Simulation summary

MnAg4ZnAl2 (space group P4/mmm)
functional: PET-OMat-S (machine-learned potential)
Voigt–Reuss–Hill shear modulus: 26.37 GPa
Young's modulus E in the Hill approximation: 72.26 GPa
c11: 133.5 GPa
c12: 59.75 GPa
c13: 87.85 GPa
c33: 96.93 GPa

Ta7V (space group Pmmm)
functional: MACE-MPA-0 (machine-learned potential)
compression modulus: 196 GPa